First-principles data

We ran r2SCAN+U and HSE06 on triclinic VMnMg₂O₆ (P1) (remark: signs depend on the cell's orientation) and found that its piezoelectric coefficient e21 is -0.47 C m⁻², its piezoelectric coefficient e22 is 0.04 C m⁻², its piezoelectric coefficient e23 is -0.55 C m⁻², its piezoelectric coefficient e24 is -1.36 C m⁻², its piezoelectric coefficient e25 is -0.16 C m⁻² and its piezoelectric coefficient e26 is -0.10 C m⁻². We ran r2SCAN+U and HSE06 on monoclinic Fe₂BaF₈ (C2) (remark: signs depend on the cell's orientation) and found that its piezoelectric coefficient e14 is -0.32 C m⁻², its piezoelectric coefficient e16 is -0.04 C m⁻², its piezoelectric coefficient e21 is 0.06 C m⁻², its piezoelectric coefficient e22 is 0.22 C m⁻², its piezoelectric coefficient e23 is -0.03 C m⁻² and its piezoelectric coefficient e25 is -0.01 C m⁻². We ran r2SCAN on half-Heusler HfCoSb (F-43m) (remark: signs depend on the cell's orientation) and found that its piezoelectric coefficient e14 is -0.32 C m⁻². We ran r2SCAN on Au3P11 (Cm) (remark: signs depend on the cell's orientation) and found that its piezoelectric coefficient e31 is 0.15 C m⁻², its piezoelectric coefficient e32 is 0.18 C m⁻², its piezoelectric coefficient e33 is 0.36 C m⁻² and its piezoelectric coefficient e35 is -0.13 C m⁻². When tetragonal BiAlNi₂Zr₂ (I4̄2d) is calculated with r2SCAN (remark: signs depend on the cell's orientation), the piezoelectric coefficient e14 is -0.06 C m⁻² and the piezoelectric coefficient e36 is -0.01 C m⁻². When BiCr3(BO3)4 (R32) is calculated with r2SCAN+U and HSE06 (remark: signs depend on the cell's orientation), the piezoelectric coefficient e11 is 0.24 C m⁻² and the piezoelectric coefficient e14 is -0.21 C m⁻². We ran r2SCAN on trigonal ordered Mg₀.₅Zn₀.₅Se₀.₅S₀.₅ (P3m1) (remark: signs depend on the cell's orientation) and found that its piezoelectric coefficient e15 is 0.14 C m⁻², its piezoelectric coefficient e22 is 0.10 C m⁻², its piezoelectric coefficient e31 is 0.19 C m⁻² and its piezoelectric coefficient e33 is -0.36 C m⁻². We ran r2SCAN on tetragonal ordered Mg₀.₅Cd₀.₅SiP₂ (I4̄) (remark: signs depend on the cell's orientation) and found that its piezoelectric coefficient e14 is 0.16 C m⁻², its piezoelectric coefficient e15 is 0.03 C m⁻², its piezoelectric coefficient e31 is 0.06 C m⁻² and its piezoelectric coefficient e36 is 0.13 C m⁻². We ran r2SCAN on La3CuGeS7 (P63) (remark: signs depend on the cell's orientation) and found that its piezoelectric coefficient e14 is -0.04 C m⁻², its piezoelectric coefficient e15 is -0.19 C m⁻², its piezoelectric coefficient e31 is -0.42 C m⁻² and its piezoelectric coefficient e33 is 0.67 C m⁻². We ran r2SCAN on orthorhombic AlGaO₃ (Pna2₁) (remark: signs depend on the cell's orientation) and found that its piezoelectric coefficient e15 is -0.42 C m⁻², its piezoelectric coefficient e24 is -0.27 C m⁻², its piezoelectric coefficient e31 is -0.09 C m⁻², its piezoelectric coefficient e32 is 0.19 C m⁻² and its piezoelectric coefficient e33 is -0.61 C m⁻².